[HSE06 hybrid DFT] Ag₂HgSiOTeSe₂ [#8]: unit cell volume (16 atoms) = 408.0 Å³, volume per atom = 25.50 Å³
[SCAN] RbO [#194]: volume of the unit cell = 163.2 Å³, number of atoms in the cell = 8
[RPBE] palladium(II) iodate [#61] (remark: it relaxed far from the starting structure): unit cell volume = 766.4 Å³, number of atoms in the cell = 36
[revPBE] PbPdF₄ [#140]: volume of the unit cell (Z = 4) = 408.7 Å³